DFT results

Within r2SCAN, MgP (P42/mnm, no. 136) (temperature: 300 K) is found to have a Λ_median of heat-carrying phonons of 74 nm, a κ-weighted median phonon speed of 3.5 km/s and a thermal-conductivity-weighted median phonon lifetime of 19 ps.